DFT results

r2SCAN meta-GGA gives BaO8V2Zn2 (R-3) a V/N of 12.8 Å³ per atom.

SevenNet-l3i5+D3(BJ) (machine-learned potential) predicts that Pt4S5Se5Zr (Cm) has a V/N of 19.9 Å³ per atom.

r2SCAN meta-GGA gives HInSiSr (P3m1) a V/N of 21.5 Å³ per atom.

r2SCAN+U gives BaFe4O7Yb (P21) a V/N of 13.7 Å³ per atom.

SevenNet-l3i5 (machine-learned potential) gives Au4In3Sb3 (P3m1) a V/N of 24.9 Å³ per atom.

PET-OMat-S (machine-learned potential) gives B4FeMn2Re (Pm) a V/N of 8.8 Å³ per atom.

r2SCAN+rVV10 gives Ca2N8Si5 (Cc) a V/N of 11.9 Å³ per atom.

r2SCAN+rVV10 predicts that CdIInTe (R3m) has a V/N of 37.8 Å³ per atom.

r2SCAN+rVV10 predicts that Hf3Si2 (P4/mbm) has a V/N of 17.8 Å³ per atom.

PET-MAD-S 1.6 (machine-learned potential) gives Au4Ta (I4/m) a V/N of 17.3 Å³ per atom.

r2SCAN+rVV10 gives Sc2SbTe (P63/mmc) a V/N of 25.4 Å³ per atom.

r2SCAN meta-GGA gives CaPbV2O8 (C2) a V/N of 13.3 Å³ per atom.